We ran GW (G₀W₀@LDA) on perovskite potassium zinc fluoride (at 12 GPa) and found that its calculated band-gap energy is 8.23 eV.

We ran r²SCAN on tetragonal KLaZr₂O₆ (No. 121) (-3.6% biaxial strain in the (001) plane, other dimensions held) and found that its calculated band-gap energy is 4.50 eV.

When HgBr2 (Cmc21) is measured, the band gap is 3.6 eV. We ran HSE on orthorhombic mercuric bromide (No. 36) and found that its calculated band-gap energy is 3.45 eV.

When NaPd2Si2 (I4/mmm) is calculated with GGA-PBEsol, the calculated band-gap energy is 0.00 eV.

We ran HSEsol on hexagonal KAuTe (No. 194) and found that its calculated band-gap energy is 0.00 eV.

We ran r²SCAN on orthorhombic Ba₂PdF₆ (No. 64) and found that its calculated band-gap energy is 2.11 eV.

We ran r²SCAN on monoclinic Ca₃H(BH₄)₂As (No. 4) and found that its calculated band-gap energy is 1.99 eV.

We ran HSE on orthorhombic yttrium fluoride (No. 62) and found that its calculated band-gap energy is 10.26 eV.

Experiment gives BaGa2SnSe6 (trigonal, R3) a band gap of 1.95 eV. When triclinic BaGa₂SnSe₆ (No. 1) is calculated with HSE, the calculated band-gap energy is 2.52 eV.

When tetragonal TiRu₃ (No. 139) is calculated with revPBE, the calculated band-gap energy is 0.00 eV.

When CdZrF6 (Fm-3m) is calculated with HSE, the calculated band-gap energy is 8.20 eV.

When cubic HgZnP (No. 216) is calculated with r²SCAN, the calculated band-gap energy is 0.00 eV.

When trigonal Na₃Dy₅Cl₁₈ (No. 143) is calculated with r²SCAN (remark: 4f levels left out), the calculated band-gap energy is 4.76 eV.

We ran r²SCAN+rVV10 on rhombohedral LiSbTe₂ (No. 166) and found that its calculated band-gap energy is 0.94 eV.

We ran DD-r²SCANH with spin-orbit coupling on hexagonal NaCaAs (No. 189) and found that its calculated band-gap energy is 2.02 eV.

We ran GGA-PBEsol on tetragonal Ti₂CdP₂ (No. 99) (at 10 GPa) and found that its calculated band-gap energy is 0.00 eV.